Simulation summary

Calculations on GaKO12P4 (C2/m, No. 12) (at 300 K) with r2SCAN yield a constant-volume heat capacity of 1.82 MJ/(m³ K).
With r2SCAN, we obtain for BaIn2(P2O7)2 (C2/c) a m* of holes at 15° from the a-axis of 4.3 m_e, a b-axis hole effective mass of 5.4 m_e and a mh at 15° to the (001) plane normal of 17 m_e.
Calculations on the point defect Cd_P in CdP2Si chalcopyrite with r2SCAN with HSE06 band edges yield a charge-state transition level (2+/1+) referenced to the VBM of 0.34 eV and a charge-state transition level (2+/1+) under the CBM of 1.67 eV.
Calculations on the zirconium copper silicide Zr4CuSi (P4/mcc, No. 124) with r2SCAN yield a Zr-4d N(EF) per eV per Zr atom of 1.20, a Cu-3d N(EF) per eV per Cu atom of 0.14 and a Si-3p N(EF) per eV per Si atom of 0.17.
Calculations on SSe3Y4 (Cmmm, No. 65) with r2SCAN with the coupling to phonons yield a Sommerfeld constant from r2SCAN with any spin-orbit coupling correction included of 10.63 mJ/(mol K²).
With LDA, we obtain for intermetallic Rh2PtNiAl4 (R-3m, No. 166) an electronic DOS in a window of about ±0.2 eV centered on the Fermi energy of 0.574 states/eV per atom.
Calculations on Cu2S3SeSnZn (P1, No. 1) with r2SCAN with spin–orbit coupling (remark: The undoped crystal's own electrons and holes change the coefficient by 10 μV/K or more up to 10¹⁹ per cm³ at 600 K and up to 10¹⁹ at 900 K, and the second set's often at heavier doping and lower temperature too. Those values, of which some even have their sign reversed, hang on the gap, and on giving electrons and holes the same relaxation time. r2SCAN usually makes a gap too narrow. HSE06 gives these bands a gap of 1.16 eV) yield a S (undoped, highest-σ direction, 300 K) of -329 μV K⁻¹, a S (undoped, highest-σ direction, 600 K) of -171 μV K⁻¹, a S (undoped, highest-σ direction, 900 K) of -114 μV K⁻¹, a Seebeck coeff. (intrinsic, 2nd most conductive direction, 300 K) of -495 μV K⁻¹, a Seebeck coeff. (intrinsic, 2nd most conductive direction, 600 K) of -222 μV K⁻¹ and a Seebeck coeff. (intrinsic, 2nd most conductive direction, 900 K) of -148 μV K⁻¹.
Calculations on Ti4Mn3Rh (Pmmm) with r2SCAN yield an interband contribution to ε2 at 3 eV of 23 and an interband contribution to ε2 at 5 eV of 12.